Computed values

r2SCAN+SOC gives the (110) surface of Sr3CaZn2 (P4/mmm) (8.2 Å film) a γ_surf of 0.5 J/m².
r²SCAN gives non-crystalline W₅₅P₂₄Si₂₁ (remark: a learned potential made the glass; this method failed its lab check) a κ_total(100 K) of 1.44 W/m·K, a κ_total(150 K) of 2.03 W/m·K, a κ_total(200 K) of 2.60 W/m·K, a κ_total(250 K) of 3.17 W/m·K, a κ_total(400 K) of 4.93 W/m·K and a κ_total(500 K) of 6.14 W/m·K.